Simulation summary

At the r2SCAN+rVV10 level, Rb2K2ZnP2 in R-3m shows a number of 4p electrons per rubidium atom in filled states of 6.0, a Rb 4p-band center vs. VBM (occupied states) of -11.71 eV, a number of 3p electrons per potassium atom in filled states of 6.0, a K 3p-band center vs. VBM (occupied states) of -14.57 eV, a number of 3d electrons per zinc atom in filled states of 9.9 and a Zn 3d-band center vs. VBM (occupied states) of -6.66 eV. According to r2SCAN, CsInF4 in Pbcm has a number of 2p electrons per fluorine atom in filled states of 5.7 and a F 2p-band center vs. VBM (occupied states) of -1.15 eV. According to r2SCAN, Hf2Zn2C in R-3m has a number of 5d electrons per hafnium atom in filled states of 3.1, a Hf 5d-band center vs. EF (occupied states) of -2.82 eV, a number of 3d electrons per zinc atom in filled states of 10, a Zn 3d-band center vs. EF (occupied states) of -7.60 eV, a number of 2p electrons per carbon atom in filled states of 3.3 and a C 2p-band center vs. EF (occupied states) of -3.70 eV. At the r2SCAN+rVV10 level, Hg6As2Br2Cl in P-1 shows a number of 4p electrons per bromine atom in filled states of 5.6, a Br 4p-band center vs. EF (occupied states) of -3.24 eV, a number of 3p electrons per chlorine atom in filled states of 5.7 and a Cl 3p-band center vs. EF (occupied states) of -2.87 eV. At the r2SCAN level, Hf5Mn4Co in P4/mmm shows a number of 5d electrons per hafnium atom in filled states of 3.2, a Hf 5d-band center vs. EF (occupied states) of -2.11 eV, a number of 3d electrons per manganese atom in filled states of 5.8, a Mn 3d-band center vs. EF (occupied states) of -1.88 eV, a number of 3d electrons per cobalt atom in filled states of 7.8 and a Co 3d-band center vs. EF (occupied states) of -2.20 eV. According to r2SCAN, Y2IrAl in P21/m has a number of 4d electrons per yttrium atom in filled states of 2.0, an Y 4d-band center vs. EF (occupied states) of -2.02 eV, a number of 5d electrons per iridium atom in filled states of 8.1, an Ir 5d-band center vs. EF (occupied states) of -2.74 eV, a number of 3p electrons per aluminum atom in filled states of 2.3 and an Al 3p-band center vs. EF (occupied states) of -2.22 eV. At the r2SCAN level, La6Ag5Au in Cmmm shows a number of 5d electrons per lanthanum atom in filled states of 2.3, a La 5d-band center vs. EF (occupied states) of -1.84 eV, a number of 4f electrons per lanthanum atom in filled states of 0.2, a La 4f-band center vs. EF (occupied states) of -1.61 eV, a number of 4d electrons per silver atom in filled states of 9.7 and an Ag 4d-band center vs. EF (occupied states) of -5.07 eV. According to r2SCAN, Dy3Co6Sn5 in No. 71 has a number of 5d electrons per dysprosium atom in filled states of 2.3, a Dy 5d-band center vs. EF (occupied states) of -2.58 eV, a number of 3d electrons per cobalt atom in filled states of 7.8, a Co 3d-band center vs. EF (occupied states) of -2.23 eV, a number of 5s electrons per tin atom in filled states of 1.4 and a Sn 5s-band center vs. EF (occupied states) of -8.01 eV. At the r2SCAN level, Y2NiPt in No. 31 shows a number of 4d electrons per yttrium atom in filled states of 2.0, an Y 4d-band center vs. EF (occupied states) of -2.34 eV, a number of 3d electrons per nickel atom in filled states of 8.9, a Ni 3d-band center vs. EF (occupied states) of -1.53 eV, a number of 5d electrons per platinum atom in filled states of 9.0 and a Pt 5d-band center vs. EF (occupied states) of -3.77 eV. According to r2SCAN, NaLiSn2S4 in No. 42 has a number of 5s electrons per tin atom in filled states of 1.5, a Sn 5s-band center vs. EF (occupied states) of -6.84 eV, a number of 5p electrons per tin atom in filled states of 1.9, a number of 3p electrons per sulfur atom in filled states of 4.8 and a S 3p-band center vs. EF (occupied states) of -2.78 eV. According to r2SCAN, TaPd2Ag in P4/mmm has a number of 5d electrons per tantalum atom in filled states of 3.9, a Ta 5d-band center vs. EF (occupied states) of -2.58 eV, a number of 4d electrons per palladium atom in filled states of 9.3, a Pd 4d-band center vs. EF (occupied states) of -3.28 eV, a number of 4d electrons per silver atom in filled states of 9.9 and an Ag 4d-band center vs. EF (occupied states) of -4.44 eV. According to r2SCAN, La3ZnSi2 in No. 62 has a number of 5d electrons per lanthanum atom in filled states of 2.2, a La 5d-band center vs. EF (occupied states) of -1.72 eV, a number of 4f electrons per lanthanum atom in filled states of 0.1, a La 4f-band center vs. EF (occupied states) of -1.31 eV, a number of 3d electrons per zinc atom in filled states of 9.9 and a Zn 3d-band center vs. EF (occupied states) of -7.49 eV. At the r2SCAN level, Mg7In2Ga2 in C2/m shows a number of 4p electrons per gallium atom in filled states of 3.2 and a Ga 4p-band center vs. EF (occupied states) of -2.86 eV. At the r2SCAN+U level, CaV4O4(PO4)4 in No. 2 shows a number of 3d electrons per vanadium atom in filled states of 2.9, a V 3d-band center vs. VBM (occupied states) of -4.53 eV, a number of 3p electrons per phosphorus atom in filled states of 1.0, a P 3p-band center vs. VBM (occupied states) of -6.62 eV, a number of 2p electrons per oxygen atom in filled states of 4.9 and an O 2p-band center vs. VBM (occupied states) of -4.18 eV. According to r2SCAN, TiNi9Ge2 in P4/mmm has a number of 4p electrons per germanium atom in filled states of 3.1 and a Ge 4p-band center vs. EF (occupied states) of -4.96 eV. According to r2SCAN, CaAuIn4 in Cmcm has a number of 5d electrons per gold atom in filled states of 9.6, an Au 5d-band center vs. EF (occupied states) of -5.48 eV, a number of 5s electrons per indium atom in filled states of 1.2, an In 5s-band center vs. EF (occupied states) of -5.57 eV, a number of 5p electrons per indium atom in filled states of 2.2 and an In 5p-band center vs. EF (occupied states) of -3.31 eV. At the r2SCAN level, BaSrIn2Sn2 in No. 194 shows a number of 5p electrons per barium atom in filled states of 6.0, a Ba 5p-band center vs. EF (occupied states) of -14.49 eV, a number of 5s electrons per indium atom in filled states of 1.3, an In 5s-band center vs. EF (occupied states) of -6.23 eV, a number of 5p electrons per indium atom in filled states of 2.3 and an In 5p-band center vs. EF (occupied states) of -3.06 eV. At the r2SCAN level, ZrCoGe in No. 62 shows a number of 4d electrons per zirconium atom in filled states of 3.1, a Zr 4d-band center vs. EF (occupied states) of -2.52 eV, a number of 3d electrons per cobalt atom in filled states of 7.9, a Co 3d-band center vs. EF (occupied states) of -2.25 eV, a number of 4s electrons per germanium atom in filled states of 1.3 and a Ge 4s-band center vs. EF (occupied states) of -9.62 eV. At the r2SCAN+rVV10 level, Ba2RhGa in R3m shows a number of 4p electrons per gallium atom in filled states of 2.4 and a Ga 4p-band center vs. EF (occupied states) of -2.24 eV. At the r2SCAN level, BiNbSe2 in No. 166 shows a number of 4p electrons per selenium atom in filled states of 4.4 and a Se 4p-band center vs. EF (occupied states) of -4.09 eV. At the r2SCAN+rVV10 level, Ba2Pd4AuBi3 in No. 115 shows a number of 5p electrons per barium atom in filled states of 6.0, a Ba 5p-band center vs. EF (occupied states) of -13.55 eV, a number of 4d electrons per palladium atom in filled states of 9.4, a Pd 4d-band center vs. EF (occupied states) of -2.83 eV, a number of 5d electrons per gold atom in filled states of 9.8 and an Au 5d-band center vs. EF (occupied states) of -4.03 eV. According to r2SCAN, MgHfRuPt in F-43m has a number of 5d electrons per hafnium atom in filled states of 3.0, a Hf 5d-band center vs. EF (occupied states) of -3.21 eV, a number of 4d electrons per ruthenium atom in filled states of 7.7, a Ru 4d-band center vs. EF (occupied states) of -2.22 eV, a number of 5d electrons per platinum atom in filled states of 9.0 and a Pt 5d-band center vs. EF (occupied states) of -4.37 eV. According to r2SCAN+U, CrGeWO6 in No. 102 has a number of 3d electrons per chromium atom in filled states of 4.0, a Cr 3d-band center vs. VBM (occupied states) of -2.44 eV, a number of 4s electrons per germanium atom in filled states of 0.6, a Ge 4s-band center vs. VBM (occupied states) of -8.61 eV, a number of 4p electrons per germanium atom in filled states of 0.9 and a Ge 4p-band center vs. VBM (occupied states) of -6.01 eV. At the r2SCAN+rVV10 level, NaYGeCl6 in No. 163 shows a number of 4d electrons per yttrium atom in filled states of 1.6, a number of 4s electrons per germanium atom in filled states of 2.0, a Ge 4s-band center vs. VBM (occupied states) of -5.23 eV, a number of 4p electrons per germanium atom in filled states of 1.5, a number of 3p electrons per chlorine atom in filled states of 5.5 and a Cl 3p-band center vs. VBM (occupied states) of -2.25 eV.